Task: estimate the DFT (r2SCAN) result for BaBiO2(NO3) (Cm).
Answer: main component V_zz of the EFG tensor at Ba 4.11 ×10²¹ V/m², EFG asymmetry parameter η at the Ba site 0.95, unsigned quadrupole coupling constant (QCC) of Ba 23.5 MHz, highest Ba NQR frequency 13.4 MHz, main component V_zz of the EFG tensor at Bi -40.0 ×10²¹ V/m² and EFG asymmetry parameter η at the Bi site 0.40

Task: estimate the r2SCAN+rVV10 result for Y6SbTe5 (C2/m).
Answer: main component V_zz of the EFG tensor at Sb 0.55 ×10²¹ V/m², EFG asymmetry parameter η at the Sb site 0.63, unsigned quadrupole coupling constant (QCC) of Sb 7.26 MHz and highest Sb NQR frequency 2.04 MHz

Task: estimate the DFT (r2SCAN) result for ZrTi2Ni3PdAs4 (Pm).
Answer: main component V_zz of the EFG tensor at Zr -2.48 ×10²¹ V/m², EFG asymmetry parameter η at the Zr site 0.07, unsigned quadrupole coupling constant (QCC) of Zr 10.6 MHz and highest Zr NQR frequency 3.17 MHz

Q: What does DFT (r2SCAN) give for ThZr2Sn (Cmcm)?
A: The main component V_zz of the EFG tensor at Th is -3.63 ×10²¹ V/m², the EFG asymmetry parameter η at the Th site is 0.06, the unsigned quadrupole coupling constant (QCC) of Th is 273 MHz and the highest Th NQR frequency is 81.9 MHz.

Task: estimate the DFT (r2SCAN) result for Sc8Co2Al (C2/m).
Answer: main component V_zz of the EFG tensor at Co 4.64 ×10²¹ V/m², EFG asymmetry parameter η at the Co site 0.36, unsigned quadrupole coupling constant (QCC) of Co 47.1 MHz, highest Co NQR frequency 9.96 MHz, main component V_zz of the EFG tensor at Al 0.84 ×10²¹ V/m² and EFG asymmetry parameter η at the Al site 0.20

Task: estimate the DFT (r2SCAN) result for Zr6ZnS2 (Pnnm).
Answer: main component V_zz of the EFG tensor at Zn 4.21 ×10²¹ V/m², EFG asymmetry parameter η at the Zn site 0.42, unsigned quadrupole coupling constant (QCC) of Zn 12.4 MHz and highest Zn NQR frequency 3.60 MHz

Q: What does r2SCAN+rVV10 give for Pb2Cu(OH)2Br3 (I4_1/acd)?
A: The main component V_zz of the EFG tensor at O is 9.91 ×10²¹ V/m², the EFG asymmetry parameter η at the O site is 0.08, the unsigned quadrupole coupling constant (QCC) of O is 6.13 MHz, the highest O NQR frequency is 1.84 MHz, the main component V_zz of the EFG tensor at H is 4.06 ×10²¹ V/m² and the EFG asymmetry parameter η at the H site is 0.00.

Q: What does DFT (r2SCAN) give for Fe2NiGe2 (Pmma)?
A: The main component V_zz of the EFG tensor at Ni is -1.87 ×10²¹ V/m², the EFG asymmetry parameter η at the Ni site is 0.02, the unsigned quadrupole coupling constant (QCC) of Ni is 7.32 MHz and the highest Ni NQR frequency is 3.66 MHz.

Task: estimate the r2SCAN+rVV10 result for 2H-tantalum diselenide (P6_3/mmc).
Answer: main component V_zz of the EFG tensor at Ta -18.2 ×10²¹ V/m², EFG asymmetry parameter η at the Ta site 0.05, unsigned quadrupole coupling constant (QCC) of Ta 1393 MHz, highest Ta NQR frequency 298 MHz, main component V_zz of the EFG tensor at Se -6.14 ×10²¹ V/m² and EFG asymmetry parameter η at the Se site 0.03

Task: estimate the DFT (r2SCAN) result for La4CuAg (P4/mmm).
Answer: main component V_zz of the EFG tensor at Cu -1.52 ×10²¹ V/m², EFG asymmetry parameter η at the Cu site 0.00, unsigned quadrupole coupling constant (QCC) of Cu 8.10 MHz, highest Cu NQR frequency 4.05 MHz, main component V_zz of the EFG tensor at Ag -3.08 ×10²¹ V/m² and EFG asymmetry parameter η at the Ag site 0.00

Q: What does DFT (r2SCAN) give for Ti2MoIr (P4/mmm)?
A: The main component V_zz of the EFG tensor at Ti is -0.49 ×10²¹ V/m², the EFG asymmetry parameter η at the Ti site is 0.33, the unsigned quadrupole coupling constant (QCC) of Ti is 2.93 MHz, the highest Ti NQR frequency is 0.620 MHz, the main component V_zz of the EFG tensor at Mo is -5.28 ×10²¹ V/m² and the EFG asymmetry parameter η at the Mo site is 0.00.

Task: estimate the DFT (r2SCAN) result for Mg3Ga2Al (Ibam).
Answer: main component V_zz of the EFG tensor at Ga -4.13 ×10²¹ V/m², EFG asymmetry parameter η at the Ga site 0.26, unsigned quadrupole coupling constant (QCC) of Ga 17.1 MHz, highest Ga NQR frequency 8.62 MHz, main component V_zz of the EFG tensor at Al 0.54 ×10²¹ V/m² and EFG asymmetry parameter η at the Al site 0.56

Task: estimate the DFT (r2SCAN) result for Y3Mg7Ru (P6_3/mmc).
Answer: main component V_zz of the EFG tensor at Y -3.01 ×10²¹ V/m², EFG asymmetry parameter η at the Y site 0.60, main component V_zz of the EFG tensor at Ru -13.1 ×10²¹ V/m², EFG asymmetry parameter η at the Ru site 0.00, unsigned quadrupole coupling constant (QCC) of Ru 146 MHz and highest Ru NQR frequency 43.8 MHz

Q: What does DFT (r2SCAN) give for Mg3ZnSn3 (Cmmm)?
A: The main component V_zz of the EFG tensor at Zn is 0.99 ×10²¹ V/m², the EFG asymmetry parameter η at the Zn site is 0.55, the unsigned quadrupole coupling constant (QCC) of Zn is 2.91 MHz and the highest Zn NQR frequency is 0.828 MHz.

Task: estimate the DFT (r2SCAN) result for Ti10CuSb5 (I422).
Answer: main component V_zz of the EFG tensor at Cu 2.95 ×10²¹ V/m², EFG asymmetry parameter η at the Cu site 0.00, unsigned quadrupole coupling constant (QCC) of Cu 15.7 MHz and highest Cu NQR frequency 7.86 MHz

Q: What does DFT (r2SCAN) give for GdCoGa5 (P4/mmm)?
A: The main component V_zz of the EFG tensor at Gd is -0.64 ×10²¹ V/m², the EFG asymmetry parameter η at the Gd site is 0.54, the unsigned quadrupole coupling constant (QCC) of Gd is 19.6 MHz and the highest Gd NQR frequency is 10.3 MHz.